| Compound | Symmetry | System | observed | Functional | Result |
|---|---|---|---|---|---|
| Na₂Au₃Be | R3̄m | - | - | DFT (r2SCAN) | formation energy per atom -0.28 eV per atom |
| Co₄AgPdSn₂ | R3m | - | - | PET-OMat-S (machine-learned potential) | lowest optical phonon frequency at Γ (imaginary shown as negative) -54.08 cm⁻¹ |
| ZnZrS₂Cl₂ | P3̄m1 | - | - | r2SCAN+D4 | DOS effective mass of electrons mde 3.44 m_0; minimum energy separation to the next conduction band for states near the CBM 2.23 eV; electron effective mass in the lightest direction 0.49 m_0; energy of the next band above the CBM at the same k-point, relative to the CBM 2.33 eV; hole density-of-states effective mass 1.80 m_0; minimum energy spacing between the highest and second-highest valence bands near the band edge 0.00 eV |
| TaWMo2Si8 | Pmmm | neutral Si vacancy (next to 4 Mo, 5 Si and 1 Ta), 24-atom cell | - | r2SCAN+rVV10 | mean density of states in a window of roughly ±0.4 eV centred on EF 0.318 states/eV per atom |
| K₃OCl | Pm3̄m | - | - | DFT (r2SCAN) | crystallographic density Dx 2.07 g cm⁻³; energy above the convex hull of competing phases 33 meV/atom; cohesive energy 2.90 eV per atom |
| CuZn₄P₃ | Cm | - | - | hybrid DFT (HSE06) | calculated E_gap 0.64 eV |
| KCoP | P4/nmm | - | - | DFT (r2SCAN) | compression modulus 18 GPa |
| TlAgW₂O₈ | P2 | - | - | DFT (r2SCAN) | formation energy per atom -1.74 eV per atom |
| Mg₈PdHg | P4/mmm | - | - | DFT (r2SCAN) | crystallographic density Dx 4.04 g cm⁻³; energy above the convex hull of competing phases 52 meV/atom; cohesive energy 2.02 eV per atom; total DOS at the Fermi energy 0.31 per eV per atom |
| MgTiSCl₃ | Pc | - | - | r2SCAN+U+rVV10 | calculated E_gap 1.42 eV |
| As2SeS2 | P21 | - | As2SeS2 (amorphous): optical gap = 1.79 eV (298 K, glass; edge at 15% transmission, 0.178 cm thick (absorption about 8 cm-1), optical transmission) | hybrid DFT (HSE06) | calculated E_gap 2.28 eV |
| AgCdAl₈ | P3m1 | - | - | isotropic Eliashberg theory in r2SCAN | Tc obtained from the isotropic Eliashberg equations with the r²SCAN functional 0.5 K |
| Sr₂CuMnO₅ | P4₂/mmc | - | - | DFT (r2SCAN) | magnetic moment per atom 0.00 μ_B/atom |
| beta-Mg2P2O7 | C2/m | - | - | DFT (r2SCAN) | formation energy per atom -2.77 eV per atom |
| inverse spinel magnesium gallate | Imma | - | - | hybrid DFT (HSE06) | formation energy per atom -2.24 eV per atom |
| BeSn(BO3)2 | R-3 | - | - | DFT (r2SCAN) | electronic dielectric permittivity εel (r2SCAN meta-GGA) 3.51 |